First-principles data

compound; space group; theory; result
C28H14O6; P2_1/c, No. 14; rVV10; "unit cell volume 933.8 Å³; number of formula units Z 2; volume per atom 9.727 Å³"
Au3Ge2; P-1, No. 2; PBEsol; unit cell volume (Z = 2) 184.3 Å³
K2Cd3GeP4; P-3m1, No. 164; r²SCAN; "unit cell volume 499.0 Å³; number of formula units Z 2; volume per atom 24.95 Å³"
Ti3P-type Nb3Si; P4_2/n, No. 86; r²SCAN; unit cell volume (Z = 8) 544.3 Å³